SevenNet-0 (machine-learned potential) run on SbAsP6 in R3 (remark: doubtful: it relaxed to a cell whose proportions differ from the given one's by over 8%) finished: elastic constant C11 = 19.63 GPa, elastic constant C12 = 14.57 GPa, elastic constant C13 = 8.60 GPa, elastic constant C33 = 27.51 GPa, elastic constant C44 = 9.70 GPa, highest zone-centre vibration of the computed cell = 361.7 cm⁻¹
r2SCAN run on LiMgAlH6 in P321 (remark: without LO-TO splitting) finished: highest zone-center phonon frequency = 1720 cm⁻¹
r²SCAN+rVV10 run on cubic MnSe (100)/tetragonal AlGaAs2 (001) [zincblende (100)] interface finished: work of separation = 1.12 J/m², shortest distance across = 2.64 Å, interface dipole = -0.574 eV
HSE06 run on Cd3 S1 Te2 in Cmc21, No. 36 finished: computed smallest direct gap = 1.711 eV
MACE-MPA-0 (machine-learned potential) run on VRu5 in Cmmm finished: lowest optical phonon at the zone centre (negative if imaginary) = 112.0 cm⁻¹
HSE06+D3(BJ) run on SrCdAsI in R-3m, +1% biaxial strain in the (0001) plane finished: volume = 31 Å³ per atom
PBEsol + spin-orbit coupling run on MgTa3Ru4 in I4/mmm finished: plasma energy = 3.4 eV, root mean square Fermi speed = 0.36 ×10⁶ m/s, states of both spins at Fermi level = 0.50 per eV per atom, electron phonon coupling lambda = 0.41, transport electron phonon coupling = 0.52, phonon energy below which half of the transport coupling lies = 18 meV
r²SCAN with HSE06 band edges run on WC on top of InAs (001) (remark: this method failed a lab check: a barrier's change between two contacts on one III–V crystal; this method failed a lab check: a barrier's change between two nitrides or other such compounds on Si or Ge) finished: electron barrier = -0.461 eV, hole barrier = 0.710 eV
r²SCAN shifted to the HSE06 gap run on RbPbNbO4 in P21/m finished: refractive index at long wavelengths = 1.83, electronic permittivity = 3.33, refractive index at 589 nm = 1.87, birefringence at long wavelengths = 0.069, birefringence at 589 nm = 0.078, Abbe number = 28
vdW-DF2 run on Ge4 Rh6 Zr1 in P-6m2, No. 187, neutral V(Rh) (5-fold site), 33-site supercell, all Δμ = 0 relative to the elemental phases (remark: doubtful: it includes the strain energy of another functional's geometry) finished: formation energy = 0.0 eV
r2SCAN run on LiCu2O2 in Pnma finished: computed band gap = 0.7 eV
r2SCAN run on Ru0.033B0.967As in F-43m, No. 216, random solid solution finished: mean sizes of spin moments in atomic spheres (Ru) = 0.30 μB
r²SCAN+rVV10 run on Hg1 Rb1 Sn1 Te3 in Cmcm, No. 63 finished: mean Bader charge (Rb) = 0.79 e, mean Bader charge (Hg) = 0.06 e, mean Bader charge (Sn) = 0.82 e, mean Bader charge (Te) = -0.56 e
r²SCAN with HSE06 band edges run on Ag2 Mg1 S4 Sn1 in I-4, No. 82, Sn(Mg) (remark: further charges may be stable) finished: zero phonon line (electron capture at charge +2) = 1.00 eV, relaxation energy (electron capture at charge +2) = 0.40 eV, mean phonon energy (electron capture at charge +2) = 26 meV, lower bound on the Huang Rhys factor (electron capture at charge +2) = 15.1, classical barrier to nonradiative capture (electron capture at charge +2) = 0.23 eV, emission peak if radiative (electron capture at charge +2) = 0.60 eV
r²SCAN+rVV10 run on BaGaAlSe4 in P4/nbm, at 300 K finished: lattice thermal conductivity = 2.8 W/(m K), isotopically pure lattice thermal conductivity = 2.8 W/(m K), lattice thermal conductivity in 100 nm grains = 2.0 W/(m K), lattice thermal diffusivity = 2.0 mm²/s, isochoric heat capacity = 1.36 MJ/(m³ K), heat capacity weighted anharmonic linewidth percent of frequency = 1.3
r2SCAN run on Zr3Ge2 in P4/mbm finished: density = 7.14 g/cm³, energy above competing phases = -3 meV/atom, cohesive energy = 5.86 eV/atom, states at Fermi level = 0.76 per eV per atom
r2SCAN run on In2 Sc3 Zr3 in Pmmm, No. 47 finished: shear modulus = 46.6 GPa, Young's modulus = 116 GPa, Poisson ratio = 0.25, density = 5.84 g/cm³, hydrostatic bulk modulus = 78.0 GPa, universal anisotropy index = 0.71
r2SCAN run on Au3 Pd1 Y4 in Pmm2, No. 25 finished: electrons per atom (filled shells, Y 4d) = 2.1, band centre from the Fermi level (filled shells, Y 4d) = -2.35 eV, electrons per atom (filled shells, Pd 4d) = 9.3, band centre from the Fermi level (filled shells, Pd 4d) = -3.33 eV, electrons per atom (filled shells, Au 5d) = 9.5, band centre from the Fermi level (filled shells, Au 5d) = -5.25 eV
PBEsol run on Al1 Ga1 In2 N2 Sb2 in Pm, No. 6 finished: volume = 22 Å³ per atom
r2SCAN run on Cu1 Sc1 Si1 in Pnma, No. 62 finished: states at the Fermi level = 0.30 per eV per atom
r2SCAN run on Ti3O in P-31c finished: thermal pressure at 300 K (a) = 3.3 MPa/K, thermal pressure at 300 K (b) = 3.3 MPa/K, thermal pressure at 300 K (c) = 4.1 MPa/K
r²SCAN+rVV10 run on amorphous Ta20.6Bi4.4La3.8Zr2.5O68.8 (remark: a learned potential made the glass) finished: density = 7.60 g/cm³
r2SCAN run on Hf1 N2 Ti3 in P-3m1, No. 164 finished: interband ε2 (3 eV) = 11, interband ε2 (5 eV) = 9.3
r2SCAN run on Cs2H6TeO6Cl2 in P21/c finished: percent change of axes for 1 percent of volume (a) = 0.35, percent change of axes for 1 percent of volume (b) = 0.29, percent change of axes for 1 percent of volume (c) = 0.38